At the DFT-r2SCAN level, Mn<sub>8</sub>Ge (space group No. 139) shows a unit cell volume (Z = 2) of 194.9 Å³ and a volume per atom of 10.83 Å³.
At the PBE0 level, Cs<sub>2</sub>Ag<sub>2</sub>TiS<sub>4</sub> (space group No. 132) shows a unit cell volume of 514.4 Å³, a number of atoms in the cell of 18 and a volume per atom of 28.58 Å³.
At the DFT-PBE level, Nb<sub>3</sub>Cr<sub>8</sub>Al (space group No. 160) shows a unit cell volume (hexagonal axes) of 492.1 Å³, a number of formula units Z of 3 and a volume per atom of 13.67 Å³.
At the DFT-r2SCAN level, HfNbF<sub>6</sub> (space group No. 225) (remark: doubtful: a missing or small moment may come from starting with too little spin, or none) shows a unit cell volume of 567.8 Å³ and a number of formula units Z of 4.